Si4GeSn3 [R3]; HSE06 hybrid DFT; calculated band gap E_g: 0.00 eV
Ba2Mn3As2O2 [I4/mmm], (001) facet, terminated by As over 2 Mn and, on the other side, terminated by Ba over MnO2; r2SCAN meta-GGA; average surface energy of the two slab faces: 1.14 J/m^2; average of the principal surface stresses (mean of both faces, tension positive): 0.3 N/m
Hg2GeO4 [Fddd], F atom occupying an O lattice site (F_O), at the chemical potentials of the host's decomposition phases; r2SCAN+rVV10 with HSE06 band edges; defect formation energy ΔH_D,q (q = +1, E_F = E_V): -0.94 eV; defect formation energy ΔH_D,q (q = 0, E_F = E_V): 1.31 eV
Y2Ru2In3 [C2/m]; r2SCAN meta-GGA; interband ε_2 averaged over 800–2500 nm: 35